{"formula": "triclinic CdGe2O5", "sg": "P-1", "xc": "HSE06 hybrid DFT", "conventional cell volume (Z = 2) [Å³]": 181.1}
{"formula": "Sc2InAl2N5", "sg": "I4/mmm", "xc": "MACE-MPA-0+D3(BJ) (machine-learned potential)", "unit cell volume [Å³]": 211.3, "number of formula units Z": 2}
{"formula": "monoclinic CaIrCoSi2", "sg": "C2", "xc": "MACE-MPA-0 (machine-learned potential)", "unit cell volume [Å³]": 480.2, "number of atoms in the cell": 30}
{"formula": "trigonal Pb2ZnI6", "sg": "P3m1", "xc": "SevenNet-l3i5+D3(BJ) (machine-learned potential)", "cell volume [Å³]": 337.2, "number of atoms in the cell": 9}
{"formula": "trigonal Cd7HgS8", "sg": "P3m1", "xc": "PET-MAD-S 1.6 (machine-learned potential)", "cell volume [Å³]": 407.3, "number of formula units Z": 1, "volume per atom [Å³]": 25.46}
{"formula": "cubic La6YTh", "sg": "Fm-3m", "xc": "DFT (PBEsol)", "cell volume (32 atoms) [Å³]": 1058}
{"formula": "monoclinic Ti2TaO6", "sg": "C2/m", "xc": "r2SCAN+U", "unit cell volume (Z = 2) [Å³]": 192.6}
{"formula": "hexagonal Er3FeCrS7", "sg": "P63", "xc": "DFT (PBE)", "volume of the conventional unit cell (Z = 2) [Å³]": 472.8, "volume per atom [Å³]": 19.70}
{"formula": "tetragonal CsMn4P3", "sg": "P4/mmm", "xc": "r2SCAN+rVV10", "unit cell volume (8 atoms) [Å³]": 168.0}
{"formula": "orthorhombic Be3WN4", "sg": "Pmn21", "xc": "r2SCAN meta-GGA", "unit cell volume (16 atoms) [Å³]": 142.4}
{"formula": "ZnCdSSe", "sg": "Pm", "xc": "Stillinger-Weber (force field)", "cell volume (8 atoms) [Å³]": 189.5}
{"formula": "monoclinic Rb2GeOTeSe", "sg": "C2/m", "xc": "r2SCAN+rVV10", "unit cell volume (24 atoms) [Å³]": 772.3}
{"formula": "NbI3Br", "sg": "Cm", "xc": "r2SCAN+D4", "cell volume V (Z = 8) [Å³]": 1419}
{"formula": "bcc Cr", "xc": "DFT (PBE)", "cell volume [Å³]": 22.79, "number of atoms in the cell": 2}
{"formula": "triclinic C22H28CoN2O10", "sg": "P-1", "xc": "r2SCAN+rVV10", "cell volume V [Å³]": 574.6, "number of atoms in the cell": 63, "volume per atom [Å³]": 9.120}
{"formula": "tetragonal PtPd2Tl", "sg": "P4/mmm", "xc": "rMS-RPBEl", "unit-cell volume [Å³]": 65.83, "number of formula units Z": 1}
{"formula": "trigonal Ga5AlSb6", "sg": "P3m1", "xc": "SevenNet-0+D3(BJ) (machine-learned potential)", "unit cell volume (12 atoms) [Å³]": 346.2}
{"formula": "orthorhombic ordered Ba0.5Sr0.5ZrO3", "sg": "Pmc21", "xc": "r2SCAN meta-GGA", "unit-cell volume (20 atoms) [Å³]": 288.0, "volume per atom [Å³]": 14.40}
{"formula": "rhombohedral Li7N2Cl", "sg": "R-3m", "xc": "r2SCAN meta-GGA", "cell volume (hexagonal axes, 30 atoms) [Å³]": 354.6}
{"formula": "hexagonal VFeBi", "sg": "P63/mmc", "xc": "DFT-LDA", "remark": "doubtful", "volume of the unit cell [Å³]": 89.50, "number of atoms in the cell": 6, "volume per atom [Å³]": 14.92}
{"formula": "Zr3O", "sg": "R-3c", "xc": "r2SCAN meta-GGA", "unit cell volume (hexagonal axes) [Å³]": 431.8, "number of formula units Z": 6}
{"formula": "rhombohedral Li8Pb3", "sg": "R-3m", "xc": "r2SCAN meta-GGA", "conventional cell volume (hexagonal axes) [Å³]": 623.7, "number of formula units Z": 3, "volume per atom [Å³]": 18.90}
{"formula": "quartz (SiO2)", "sg": "P3121", "xc": "PET-MAD-S 1.6 (machine-learned potential)", "volume of the conventional unit cell (9 atoms) [Å³]": 113.8}
{"formula": "tetragonal CaSc2Ni3", "sg": "P4/mmm", "xc": "TM", "conventional cell volume [Å³]": 100.4, "number of atoms in the cell": 6}